## Co2P2O7·2H2O (space group #14)
r2SCAN+U results
C46: -7.8 GPa

## Cu6 Fe1 Se8 Ti1 (space group #111)
r2SCAN with spin–orbit coupling results
m_orb(Ti) for M ∥ c: -0.002 μ_B
Ti orbital moment for magnetization along the a axis: -0.005 μ_B